WCrMnAl (F-43m) | r2SCAN meta-GGA | volume-specific absorption cross-section σ_abs/V of a small sphere in H₂O (400–700 nm) 5.6 μm²/μm³ | volume-specific absorption cross-section σ_abs/V of a small sphere in H₂O (700–1350 nm) 2.1 μm²/μm³
Mg₃Ni (P4₂/mnm) | r2SCAN meta-GGA | volume-specific absorption cross-section σ_abs/V of a small sphere in H₂O (400–700 nm) 15 μm²/μm³ | volume-specific absorption cross-section σ_abs/V of a small sphere in H₂O (700–1350 nm) 6.1 μm²/μm³
CaPtAuAl₂ (P4/nmm) | r2SCAN meta-GGA | volume-specific absorption cross-section σ_abs/V of a small sphere in H₂O (400–700 nm) 26 μm²/μm³ | volume-specific absorption cross-section σ_abs/V of a small sphere in H₂O (700–1350 nm) 3.3 μm²/μm³
Sc₃ZrO (P4/mmm) | r2SCAN meta-GGA | volume-specific absorption cross-section σ_abs/V of a small sphere in H₂O (400–700 nm) 20 μm²/μm³ | volume-specific absorption cross-section σ_abs/V of a small sphere in H₂O (700–1350 nm) 6.4 μm²/μm³
Ca₂Ir₄GeAs₃ (P4̄m2) | r2SCAN meta-GGA | volume-specific absorption cross-section σ_abs/V of a small sphere in H₂O (400–700 nm) 21 μm²/μm³ | volume-specific absorption cross-section σ_abs/V of a small sphere in H₂O (700–1350 nm) 5.9 μm²/μm³
Ca2CuBe2P3 (P63/mmc) | r2SCAN meta-GGA | volume-specific absorption cross-section σ_abs/V of a small sphere in H₂O (400–700 nm) 5.9 μm²/μm³ | volume-specific absorption cross-section σ_abs/V of a small sphere in H₂O (700–1350 nm) 0.16 μm²/μm³
YSc₂S₃ (Immm) | r2SCAN meta-GGA | volume-specific absorption cross-section σ_abs/V of a small sphere in H₂O (400–700 nm) 59 μm²/μm³ | volume-specific absorption cross-section σ_abs/V of a small sphere in H₂O (700–1350 nm) 3.6 μm²/μm³
LaSnSb₂ (P4/mmm) | r²SCAN+rVV10 | volume-specific absorption cross-section σ_abs/V of a small sphere in H₂O (400–700 nm) 15 μm²/μm³ | volume-specific absorption cross-section σ_abs/V of a small sphere in H₂O (700–1350 nm) 3.3 μm²/μm³